Calculated properties

B2 RuGa (Pm3̄m, #221) by HLE17 -> near-Fermi-level density of states (DOS, window half-width ≈ 0.4 eV) 0.853 states/eV per atom
CaYZn (Cm, #8) by LDA -> near-Fermi-level density of states (DOS, window half-width ≈ 0.4 eV) 0.969 states/eV per atom
LaSc₂O₄ (Fd3̄m, #227) by r²SCAN -> near-Fermi-level density of states (DOS, window half-width ≈ 0.4 eV) 0.393 states/eV per atom
Hf₃Co₂Ni₂Si₅ (Pmm2, #25), 12 GPa by HSE06 -> near-Fermi-level density of states (DOS, window half-width ≈ 0.4 eV) 0.355 states/eV per atom
La₂AuSb₄ (P4̄m2, #115), Sb-site Sn (site 2 of 3), 12.5% Sn doping by HSE06 (remark: doubtful) -> near-Fermi-level density of states (DOS, window half-width ≈ 0.4 eV) 0.344 states/eV per atom
rock salt TaC (Fm3̄m, #225) by r²SCAN -> near-Fermi-level density of states (DOS, window half-width ≈ 0.4 eV) 0.303 states/eV per atom
CuGeSiP₃ (Cm, #8) by WC -> near-Fermi-level density of states (DOS, window half-width ≈ 0.4 eV) 0.212 states/eV per atom
CdWSe₄ (Pnc2, #30) by HSE06 -> near-Fermi-level density of states (DOS, window half-width ≈ 0.4 eV) 0.204 states/eV per atom